Calculated properties

| Formula | Symmetry | Method | Conventional cell volume [Å³] | Number of formula units Z |
|---|---|---|---|---|
| CoNiAl2 | P4/mmm | r2SCAN+rVV10 | 45.74 | 1 |